[r²SCAN+rVV10] CaSn₂Te₃ in P3̄m1, #164: conventional cell volume (6 atoms) = 193.4 Å³, volume per atom = 32.23 Å³
[BLYP] CoNiAl₂ in Pmn2₁, #31: cell volume (Z = 2) = 107.9 Å³, volume per atom = 13.49 Å³
[r2SCAN] SrCuGaGe2 in I-4m2: volume of the unit cell (Z = 2) = 197.8 Å³, volume per atom = 19.78 Å³
[r2SCAN] RbSrBiO₃ in P2₁3, #198: conventional cell volume = 537.8 Å³, number of formula units Z = 4
[HSE06+D3(BJ)] C5H4F2OS2 in C2/c: unit cell volume (Z = 4) = 737.2 Å³
[MACE-MPA-0 (machine-learned potential)] Ba₂SnO₄ in I4/mmm, #139: unit cell volume = 238.2 Å³, number of formula units Z = 2, volume per atom = 17.02 Å³
[r²SCAN+U] MnO in Pa3̄, #205: cell volume (16 atoms) = 192.6 Å³, volume per atom = 12.04 Å³
[PBE] CdSnO₂ in P4/nmm, #129: unit cell volume (8 atoms) = 168.3 Å³, volume per atom = 21.03 Å³
[rev-vdW-DF2] Sn₃Ge₄C in P3m1, #156: volume of the unit cell = 202.6 Å³, number of formula units Z = 1, volume per atom = 25.33 Å³
[LDA] InGa2N3 in P63/mcm: unit-cell volume (Z = 2) = 195.8 Å³
[r²SCAN+rVV10] CaNi4P3 in P4/mmm: cell volume V (8 atoms) = 104.2 Å³, volume per atom = 13.02 Å³
[LDA] Ag₂PbSiO₄ in I4̄, #82: conventional cell volume (Z = 2) = 218.6 Å³, volume per atom = 13.66 Å³
[HSE06] CeThO4 in R-3m: cell volume V (hexagonal axes) = 248.2 Å³, number of formula units Z = 3, volume per atom = 13.79 Å³
[PBEsol] LiZnPS₄ in I4̄, #82: unit cell volume = 291.2 Å³, number of formula units Z = 2
[PBE] Sn2ZnS3 in P3m1: cell volume V = 179.6 Å³, number of formula units Z = 1, volume per atom = 29.93 Å³
[r2SCAN] BaSn₂Ge₂ in I4/mmm, #139: conventional cell volume = 286.4 Å³, number of atoms in the cell = 10
[rev-vdW-DF2] Hg₂SeS in P4̄m2, #115: cell volume V = 114.9 Å³, number of atoms in the cell = 4
[r2SCAN] Ba2IrO3 in Immm: unit cell volume = 209.4 Å³, number of atoms in the cell = 12
[HSE06] Gd₂La₂ON₃ in Pm, #6: unit-cell volume (Z = 1) = 132.0 Å³
[SevenNet-l3i5+D3(BJ) (machine-learned potential)] Zr₂FeSe₂S₂ in Cm, #8: unit cell volume (Z = 2) = 277.2 Å³
[r²SCAN+D4] LiCeNSe in P4/nmm: volume of the conventional unit cell (8 atoms) = 140.5 Å³
[WC] H₈N₂ClF in F4̄3m, #216: volume of the conventional unit cell = 353.4 Å³, number of atoms in the cell = 48
[r²SCAN+rVV10] Sb₂O₃ in Ama2, #40: unit cell volume (Z = 4) = 363.0 Å³
[r2SCAN] ZnSc₂GeN₄ in I4̄2m, #121: cell volume (16 atoms) = 207.9 Å³